LuO24Y15 (space group C2, monoclinic) (at T = 300 K) was studied in r2SCAN meta-GGA, where its lattice thermal conductivity equals 11 W/(m K), its isotopically pure lattice thermal conductivity equals 11 W/(m K), its lattice thermal conductivity in 100 nm grains equals 5.3 W/(m K), its lattice thermal diffusivity equals 4.9 mm²/s, its isochoric heat capacity equals 2.25 MJ/(m³ K) and its heat capacity weighted anharmonic linewidth percent of frequency equals 1.3.
NaBaAlS3 (space group Pnma) (at 300 K) was studied in r2SCAN meta-GGA, where its lattice thermal conductivity (a) equals 0.57 W/(m K), its lattice thermal conductivity (b) equals 0.72 W/(m K) and its lattice thermal conductivity (c) equals 0.59 W/(m K).
Within r2SCAN+rVV10, PtGeSeS2 (space group C2/m) (at 300 K) is found to have a lattice thermal conductivity (a) of 2.0 W/(m K), a lattice thermal conductivity (b) of 46 W/(m K) and a lattice thermal conductivity (c) of 1.6 W/(m K).
Within r2SCAN meta-GGA, LaO3Pt (space group Pbcm, orthorhombic) (at T = 300 K) is found to have a lattice thermal conductivity of 4.7 W/(m K), an isotopically pure lattice thermal conductivity of 4.8 W/(m K), a lattice thermal conductivity in 100 nm grains of 3.3 W/(m K), a lattice thermal diffusivity of 2.1 mm²/s, an isochoric heat capacity of 2.26 MJ/(m³ K) and a heat capacity weighted anharmonic linewidth percent of frequency of 2.4.
Within r2SCAN+rVV10, Cs2MnSe2 (space group Ibam) (at 300 K) is found to have a lattice thermal conductivity (a) of 0.65 W/(m K), a lattice thermal conductivity (b) of 0.37 W/(m K) and a lattice thermal conductivity (c) of 1.4 W/(m K).
Ba3TeO6 (space group R-3) (at 600 K) was studied in r2SCAN meta-GGA, where its lattice thermal conductivity equals 1.6 W/(m K), its isotopically pure lattice thermal conductivity equals 1.6 W/(m K), its lattice thermal conductivity in 100 nm grains equals 1.3 W/(m K), its lattice thermal diffusivity equals 0.74 mm²/s, its isochoric heat capacity equals 2.10 MJ/(m³ K) and its heat capacity weighted anharmonic linewidth percent of frequency equals 4.9.
Within r2SCAN meta-GGA, F6LiOs (space group R-3, rhombohedral) (at T = 300 K) is found to have a lattice thermal conductivity of 1.7 W/(m K), an isotopically pure lattice thermal conductivity of 1.7 W/(m K), a lattice thermal conductivity in 100 nm grains of 1.4 W/(m K), a lattice thermal diffusivity of 0.63 mm²/s, an isochoric heat capacity of 2.67 MJ/(m³ K) and a heat capacity weighted anharmonic linewidth percent of frequency of 7.9.
Within r2SCAN+rVV10, ordered Sr0.5Ca0.5Te0.5Se0.5 (space group R3m, rhombohedral) (at T = 600 K) is found to have a lattice thermal conductivity of 2.6 W/(m K), an isotopically pure lattice thermal conductivity of 2.6 W/(m K), a lattice thermal conductivity in 100 nm grains of 2.1 W/(m K), a lattice thermal diffusivity of 2.0 mm²/s, an isochoric heat capacity of 1.32 MJ/(m³ K) and a heat capacity weighted anharmonic linewidth percent of frequency of 2.7.
Within r2SCAN meta-GGA, AsMg2N3 (space group Cmc2_1, orthorhombic) (at T = 600 K) is found to have a lattice thermal conductivity (a) of 17 W/(m K), a lattice thermal conductivity (b) of 18 W/(m K) and a lattice thermal conductivity (c) of 22 W/(m K).
Within r2SCAN meta-GGA, B3Ru7 (space group P6_3mc, hexagonal) (at T = 600 K) (remark: metallic, and in good metals electrons carry most of the heat; by r2SCAN, their part is 5.3 W/(m K) at 300 K; the lattice part leaves out scattering by electrons, so may be too high) is found to have a lattice thermal conductivity of 2.1 W/(m K), an isotopically pure lattice thermal conductivity of 2.1 W/(m K), a lattice thermal conductivity in 100 nm grains of 1.8 W/(m K), a lattice thermal diffusivity of 0.60 mm²/s, an isochoric heat capacity of 3.49 MJ/(m³ K) and a heat capacity weighted anharmonic linewidth percent of frequency of 5.3.
LiNbO3-type MgO3Ti (at T = 600 K) was studied in r2SCAN meta-GGA, where its lattice thermal conductivity equals 6.1 W/(m K), its isotopically pure lattice thermal conductivity equals 6.1 W/(m K), its lattice thermal conductivity in 100 nm grains equals 5.0 W/(m K), its lattice thermal diffusivity equals 1.6 mm²/s, its isochoric heat capacity equals 3.73 MJ/(m³ K) and its heat capacity weighted anharmonic linewidth percent of frequency equals 3.2.
Fe3O14SbSi2Sr3 (space group P321, trigonal) (at T = 300 K) was studied in r2SCAN+U, where its lattice thermal conductivity (a) equals 1.1 W/(m K), its lattice thermal conductivity (b) equals 1.1 W/(m K) and its lattice thermal conductivity (c) equals 1.7 W/(m K).